{"formula": "cubic BaTiO3", "sg": "Pm-3m", "xc": "r²SCAN+D3(BJ)-ATM", "unit cell volume (Z = 1) [Å³]": 63.29}
{"formula": "Pd3AgCu2", "sg": "P-3m1", "xc": "r²SCAN", "unit cell volume (Z = 1) [Å³]": 85.50}
{"formula": "MoZrCrN₃", "sg": "P3m1, No. 156", "xc": "r²SCAN", "remark": "not the ground state", "unit cell volume (6 atoms) [Å³]": 62.55}
{"formula": "RbNaCdF₆", "sg": "P312, No. 149", "xc": "CHGNet 0.3.0 (machine-learned potential)", "unit cell volume (9 atoms) [Å³]": 178.3, "volume per atom [Å³]": 19.81}